Crystal	Symmetry	System	measured	Theory	Remark	Result
Ba3Ge2As4	C2/c	-	-	DFT-HSE06	-	theoretical lowest direct bandgap 1.18 eV; theoretical E_g (with SOC) 1.16 eV
HgGaGeI	Pmma	interstitial H	-	the study of a defect (r²SCAN+rVV10, against HSE06's band edges)	-	defect formation energy at mid-gap under the most favorable growth conditions 0.39 eV
ZrRhSb	F-43m	Zr vacancy	-	DFT-HSE06	-	E(-/2-) - E_VBM 0.62 eV; E_CBM - E(-/2-) 0.92 eV; E(2-/3-) - E_VBM 0.63 eV; E_CBM - E(2-/3-) 0.91 eV; E(3-/4-) - E_VBM 0.73 eV; E_CBM - E(3-/4-) 0.81 eV
BeZnSe2	P-4m2	300 K	-	DFT-r2SCAN	-	cutoff frequency for 50% of the phonon heat transport 60 cm-1; cutoff frequency for 90% of the phonon heat transport 132 cm-1
Cu2CmO4	I4_1/a	-	-	DFT-r2SCAN	-	magnitude of the Cm spin magnetic moment with spin-orbit coupling 6.25 Bohr magnetons
Sm4Si2O7S3	I4_1/amd	600 K	-	DFT-r2SCAN	-	median phonon MFP for thermal transport 3.6 nm; median v_g of heat-carrying phonons 2.7 km/s; median lifetime of heat-carrying phonons 1.5 ps
Cr3InS5	C2/m	-	-	DFT-r2SCAN	-	conduction-band effective mass 2.80 m₀
Ni17MgY	R3m	-	-	DFT-r2SCAN	-	ΔH_f -0.1 eV/atom
Sn2AsP	R3m	-	-	r²SCAN+rVV10	-	theoretical band gap E_g 0.7 eV
Ru3Si	P4/mmm	dilute Bi dopant	-	DFT-r2SCAN	-	solution energy of Bi 1.11 eV; Bi solution enthalpy at saturation 1.11 eV; relaxation volume of the Bi solute 9.6 Å^3
SnCsPBr6	P312	-	-	PET-OMat-S (machine-learned potential)	-	C44 3.89 GPa; ν_VRH 0.395; v_L (polycrystal) 2.012 km/s; aggregate shear-wave velocity V_S 0.837 km/s; Debye temperature (elastic) 81.08 K
Si3Ge2Sn	P3m1	uniaxially strained by -1.6% along [0001]	-	DFT (LDA)	-	DOS within ~0.2 eV of E_F 0.055 states/eV per atom
Mg3SrSiN4	I4_1/a	-	-	r²SCAN0	-	ΔH_f -1.2 eV/atom
NiPtIr2	Cmcm	-	-	DFT-r2SCAN	-	ΔH_f 0.1 eV/atom
Bi3Se3O	P6_3/m	-	-	HISS	doubtful	DOS within ~0.4 eV of E_F 0.257 states/eV per atom
Ag2CaAs2	I4/mmm	-	-	rMGGAC	-	theoretical band gap E_g 0.0 eV
Cu2Pd3Sr	P6/mmm	-	-	DFT-r2SCAN	-	V_zz at the Sr nucleus 3.65 ×10²¹ V/m²; Sr quadrupolar asymmetry parameter η_Q 0.00; magnitude of e²qQ/h at the Sr site 26.9 MHz; max. NQR freq. (Sr) 4.48 MHz; V_zz at the Pd nucleus -8.65 ×10²¹ V/m²; Pd quadrupolar asymmetry parameter η_Q 0.55
Sr2LaPuO6	P21/c	-	-	r²SCAN+U	-	minimum Pu–O interatomic distance 2.13 Å; minimum La–O interatomic distance 2.38 Å; minimum Sr–O interatomic distance 2.50 Å
ThO2	Fm-3m	-	bulk modulus = 193 GPa (fluorite, single crystal, from stiffness constants)	DFT-r2SCAN	-	bandgap pressure coefficient α_P 8.0 meV/GPa; theoretical band gap volume deformation potential -1.59 eV; theoretical volume deformation potential of the minimum direct band gap -1.63 eV; bulk modulus −V(∂P/∂V) 200 GPa
scheelite-type calcium molybdate	-	uniaxially strained by -1% along [001]	unstrained CaMoO4 (powellite, I41/a): refractive index = 1.97 (at 589 nm, anisotropic crystal)	HSE06+BSE	-	binding energy of the first direct exciton 1.348 eV; lowest bright exciton energy 3.837 eV; n_BSE(589 nm) 2.112
TiCu3Se4	P-43m	-	-	DFT-r2SCAN	-	Cu 3d orbital occupancy per atom 9.6; occupied Cu 3d band centre relative to E_F -2.18 eV; Ti 3d orbital occupancy per atom 2.9; occupied Ti 3d band centre relative to E_F -2.12 eV; Se 4p orbital occupancy per atom 4.6; occupied Se 4p band centre relative to E_F -2.86 eV
K(110) on Ni2B(112) (CuAl2 structure)	-	-	-	r²SCAN+rVV10	-	separation work 1.42 J m-2; work of adhesion (capped at twice the metal surface energy) 0.26 J m-2; contact angle θ 0 °; interfacial separation 2.00 Å
technetium trichloride (TcCl3)	C2/m	-	-	r²SCAN+rVV10	-	avg. spin mag. moment per Tc (own + induced) 1 Bohr magnetons
Re2MoAs7	Fmm2	-	-	r²SCAN+rVV10	-	ΔH_f -0.2 eV/atom